Calculated properties

Th2K5F13 (Cmc21) was studied in DFT (r2SCAN), where its unit cell volume (80 atoms) equals 1317 Å³.

Within DFT (PBEsol), InCuGeS4 (I-4) is found to have a unit cell volume of 304.2 Å³, a number of atoms in the cell of 14 and a volume per atom of 21.73 Å³.

Co3Fe5 (Im-3m) was studied in CHGNet 0.3.0 (machine-learned potential), where its unit cell volume equals 183.7 Å³, its number of atoms in the cell equals 16 and its volume per atom equals 11.48 Å³.

Within DFT (r2SCAN), Y5P4Sb (R-3m) is found to have a unit cell volume (hexagonal axes) of 724.5 Å³ and a number of formula units Z of 3.

Within r²SCAN+rVV10, InClBr2 (P1) is found to have a unit cell volume (8 atoms) of 236.7 Å³.

Zn2Mg2S3Te (P3m1) was studied in DFT (PBEsol), where its unit cell volume equals 184.1 Å³ and its number of formula units Z equals 1.

PdAuCa2 (P4/mmm) was studied in LAK, where its unit cell volume (Z = 1) equals 96.29 Å³.

Within OFR2, GaNiTa (P-6m2) is found to have a unit cell volume (3 atoms) of 41.78 Å³.

CdAg2SiTe4 (I-42m) was studied in DFT (PBEsol), where its unit cell volume (Z = 2) equals 488.3 Å³ and its volume per atom equals 30.52 Å³.

Pd3AuW2 (Pmm2) was studied in r²SCAN+SOC, where its unit cell volume (6 atoms) equals 91.21 Å³.

Ir2RhTh3P3 (I41md) was studied in DFT (r2SCAN), where its unit cell volume (Z = 4) equals 719.6 Å³.

Within DFT (PBEsol), In3AgZn2Ba6 (Immm) is found to have a unit cell volume of 824.2 Å³ and a number of atoms in the cell of 24.